Computed values

Compound  Functional  Remark  Result  measured
AlSb/Hg0.1875Zn0.8125Te on AlSb(110)  HSE06 with spin–orbit coupling  this method failed a lab check: barrier for electrons  CBM of Hg0.1875Zn0.8125Te relative to AlSb -0.309 eV  -
Ge0.625Si0.375/Ge interface on a (001) Si0.25Ge0.75 substrate  HSE06 with spin–orbit coupling  -  CBM of Ge relative to Ge0.625Si0.375 0.172 eV; VBM of Ge0.625Si0.375 relative to Ge -0.337 eV; calculated energy gap of Ge0.625Si0.375 0.869 eV; calculated energy gap of Ge 0.704 eV  -
β-Ga2O3/β-Al0.25In0.25Ga1.5O3 interface on a (010) β-Ga2O3 substrate  a dielectric-dependent hybrid with spin–orbit coupling  -  CBM of β-Al0.25In0.25Ga1.5O3 relative to β-Ga2O3 0.004 eV; calculated energy gap of β-Ga2O3 5.041 eV; calculated energy gap of β-Al0.25In0.25Ga1.5O3 5.016 eV  -
PbTiO3/BaTiO3 on BaTiO3(001)  a dielectric-dependent hybrid with spin–orbit coupling  this method failed a lab check: barrier for electrons  CBM of BaTiO3 relative to PbTiO3 -0.078 eV  -
Ge/Si interface on a (001) Si0.59375Ge0.40625 substrate  HSE06 with spin–orbit coupling  -  CBM of Si relative to Ge -0.647 eV; VBM of Ge relative to Si 0.836 eV; calculated energy gap of Ge 0.664 eV; calculated energy gap of Si 0.854 eV  the interface of Ge with Si: valence band offset = 0.78 eV (in size, unstrained, derived from SiGe alloy core levels assumed as reference, spatially resolved EELS); the interface of Si with Ge: conduction band offset = 0.05 eV (in size, (001) face, Ge deposited by CVD on (001) Si, probably not pseudomorphic, reverse-bias capacitance)
MgS0.1875Se0.8125/Zn0.4375Cd0.5625Se on InP(001)  HSE06 with spin–orbit coupling  -  CBM of Zn0.4375Cd0.5625Se relative to MgS0.1875Se0.8125 -1.019 eV; VBM of MgS0.1875Se0.8125 relative to Zn0.4375Cd0.5625Se -0.902 eV; calculated energy gap of MgS0.1875Se0.8125 3.606 eV; calculated energy gap of Zn0.4375Cd0.5625Se 1.684 eV  -
CdSe/In0.875Al0.125P on CdS0.5625Se0.4375(110)  HSE06 with spin–orbit coupling  this method failed a lab check: barrier for electrons  CBM of In0.875Al0.125P relative to CdSe 0.266 eV  -
SrGe0.5Sn0.5O3/Ca0.5Ba0.5TiO3 interface on a (001) SrTiO3 substrate  a dielectric-dependent hybrid with spin–orbit coupling  this method failed a lab check: barrier for electrons  CBM of Ca0.5Ba0.5TiO3 relative to SrGe0.5Sn0.5O3 0.331 eV  -